Calculated properties

[hybrid DFT (HSE06)] rutile (titanium(IV) oxide), Mg(Ti) defect (remark: sensitive to the host's soft mode; shallow levels aren't counted): highest charge state in which the defect is stable = 0 e, most negative thermodynamically stable charge state = -2 e
[r2SCAN+U] MnInO3 [P-1]: spacing between the uppermost valence band and the next one of like spin = 0.95 eV
[r2SCAN+rVV10] monoclinic C₃₂H₂₈CaO₁₄PbS₄ [C2/m, #12]: shortest H–C distance = 1.08 Å, shortest C–O distance = 1.25 Å, shortest C–C bond length = 1.38 Å, shortest O–S distance = 1.44 Å, shortest Ca–O distance = 2.30 Å, shortest Pb–O distance = 2.59 Å
[DFT (PBEsol)] tetragonal Mg₂KRbSb₂ [P4mm, #99]: computed bandgap energy = 1.19 eV
[DFT (r2SCAN)] AgPtF5 [C2/c]: αe = 3.76, electron polaron binding energy = 113 meV, Fröhlich coupling constant α for holes = 3.72, polaron binding energy Ep (holes) = 109 meV, polaron-renormalised hole mass = 9.8 m₀, effective LO phonon energy ħω_LO = 28 meV
[DFT (r2SCAN)] orthorhombic Sn₂Ga₃RhScY₂ [Amm2, #38]: Y 4d projected DOS at the Fermi level (states/eV per Y atom) = 0.48, Sc 3d projected DOS at the Fermi level (states/eV per Sc atom) = 0.66, Rh 4d projected DOS at the Fermi level (states/eV per Rh atom) = 0.50, Ga 4s projected DOS at the Fermi level (states/eV per Ga atom) = 0.081, Ga 4p projected DOS at the Fermi level (states/eV per Ga atom) = 0.16, Sn 5s projected DOS at the Fermi level (states/eV per Sn atom) = 0.037
[r2SCAN+rVV10 with HSE06 band edges] CaO₂H₂(0001)/YNiBi(110) stack: valence-band edge of CaO₂H₂ above that of YNiBi = -5.29 eV, conduction-band edge of CaO₂H₂ above that of YNiBi = 0.63 eV
[r2SCAN+SOC] hexagonal AlPt₂Y [P6₃/mmc, #194]: mean atomic volume = 18.6 Å3/atom
[DFT (r2SCAN)] trigonal Au₂Mg₇ [P-3m1, #164]: average QTAIM atomic volume of Au = 47.8 Å3
[HSE06 with spin–orbit coupling] orthorhombic strontium zirconium trioxide [Pnma, #62], positive charge carriers (holes): Seebeck coefficient at 600 K and a carrier concentration of 1e+18 cm⁻³ = 860 uV/K, Seebeck coefficient at 600 K and a carrier concentration of 1e+19 cm⁻³ = 661 uV/K, Seebeck coefficient at 600 K and a carrier concentration of 1e+20 cm⁻³ = 463 uV/K, Seebeck coefficient at 600 K and a carrier concentration of 1e+21 cm⁻³ = 266 uV/K
[DFT (r2SCAN)] cubic CuRh₂Ge(111) [Fm-3m, #225], Rh-terminated, with Ge beneath: work function = 4.55 eV
[r2SCAN+rVV10 with HSE06 band edges] P42/mnm GeO2(100) on R3c LiNbO3(11-20): valence-band edge of GeO₂ above that of LiNbO₃ = 0.894 eV, conduction-band edge of GeO₂ above that of LiNbO₃ = -0.392 eV